Calculated properties

Br4 Na1 Rb2 Tl1 in #10 by r2SCAN+rVV10 → EFG V_zz (Na) 0.191 ×10²¹ V/m², Na-site field-gradient asymmetry parameter 0.10, modulus of the sodium nuclear quadrupole coupling e²Qq/h 0.481 MHz, highest Na NQR frequency 0.241 MHz, EFG V_zz (Tl) -3.35 ×10²¹ V/m², Tl-site field-gradient asymmetry parameter 0.98
Cu2 La1 Mg1 (10-10) in #194, 4.0 Å thick film by TASK (remark: doubtful) → density of states N(E) averaged over approximately E_F ± 0.2 eV 0.789 states/eV per atom
Ag1 B1 Co2 O4 in #121 by HSE12 (remark: not the ground state) → net spin moment 0.75 μB/atom
In4 La3 Li2 in #12 by DFT-r2SCAN → occupation n_5p per In atom 2.2, DOS-weighted average of E − E_F over occupied In 5p states -1.68 eV